compound  space group  case  method  remark  result
Fe4CuZn4  I4/mmm  -  DFT-r2SCAN  -  theoretical density 8.07 g/cm^3
TbPd2Si  Pnma  -  DFT-r2SCAN  -  real permittivity ε′ at 633 nm 1.9; Im(ε) at 633 nm 23
Mn2Te3Se  Pm  -  r2SCAN+rVV10  metallic, and in good metals electrons carry most of the heat  ratio of bulk modulus to shear modulus 2.39; longitudinal acoustic velocity 2.99 km/s; transverse speed of sound 1.55 km/s; v_m 1.73 km/s; Debye temperature T_D 177 K; lower limit of lattice thermal conductivity 0.40 W/(m·K)
BaHf(BO3)2  R-3c, #167  conduction electrons  r2SCAN+SOC  -  (PF/τ)_max (300 K) 4.9 ×10¹⁰ W/(m K² s); (PF/τ)_max (600 K) 12 ×10¹⁰ W/(m K² s); (PF/τ)_max (900 K) 19 ×10¹⁰ W/(m K² s)
iridium monoboride  Pnma, #62  -  DFT (LDA)  doubtful: it includes the strain energy of another functional's geometry  formation energy from the elements -0.19 eV/atom
monosilane  C2/c, #15  -  SCAN+rVV10  -  computed lowest direct bandgap 6.822 eV
AlN(10-10) with a SrTl(100) overlayer  -  -  r2SCAN+rVV10  -  closest atomic contact across the interface 2.37 Å; interface dipole potential step ΔV -0.06 eV
RbMoBr6  R-3m  -  r2SCAN+U+rVV10  the magnetic order is undecided  largest atomic magnetic moment 1.18 μ_B; J_s 0.05 T; abs(P(E_F)) 96 %; energy of the lowest non-ferromagnetic order relative to the ferromagnetic state 4 meV per magnetic atom
intermetallic NiFe3  Pmmm, #47  -  DFT-PBEsol  doubtful  lowest zone-center optical phonon frequency (negative if imaginary) 153.8 cm^-1
Cs2TcI2Br4  I4/mmm, #139  -  r2SCAN+rVV10  -  largest on-site spin moment (sphere-integrated) 2.22 μ_B
intermetallic Fe2CuAl3  P4/mmm, #123  uniaxial [110] strain of +1.5%, laterally clamped  DFT-PBEsol  -  lowest zone-center optical phonon frequency (negative if imaginary) 143.2 cm^-1
hexagonal phosphorus(V) oxide  -  -  r2SCAN+rVV10  -  DOS effective mass m_d* of the conduction band 0.67 m_0; electron effective density of states (Nc) at 300 K 1.4e+19 cm^-3; energy separation between the two lowest conduction bands 1.34 eV; valence-band hole effective mass 39 m_0; hole DOS effective mass 36 m_0; effective DOS N_v (T = 300 K) 5.4e+21 cm^-3